Computed values

formula, symmetry, case, method, result
Ni2Pt, Cm, -, r²SCAN, nearest neighbours (Ni–Pt) 2.53 Å
HfTi4Mn5, P4/mmm, -, r²SCAN, states at Fermi level with spin-orbit coupling 0.95 per eV per atom; cohesive energy with spin-orbit coupling 4.18 eV/atom
Bi3InMo2O12, C2/c, evaluated at temperature T = 600 K, r²SCAN, frequency below which heat is carried (50%) 40 cm-1; frequency below which heat is carried (90%) 442 cm-1
MoNi3Pd3, P63/m, -, r²SCAN, states at the Fermi level per eV per atom of its element (Mo 4d) 0.81; states at the Fermi level per eV per atom of its element (Ni 3d) 0.48; states at the Fermi level per eV per atom of its element (Pd 4d) 0.38
VMo3Cu4Al4, I4mm, -, PBEsol, bulk modulus 165 GPa
CaMgMn2O4, Pc, -, HSE06, theoretical band gap 2.62 eV
NbFeRhPt, Pmmm, -, r2SCAN + spin-orbit coupling, "orbital moments (spins along b, Nb) -0.014 μB; orbital moments (spins along b, Fe) 0.054 μB"
cubic calcium titanium trioxide, -, -, derived from HSE06 under pressure (with r2SCAN's cells and pressures), fall in the excess of the least direct HSE06 gap over the band gap for 1% more volume -3.7 meV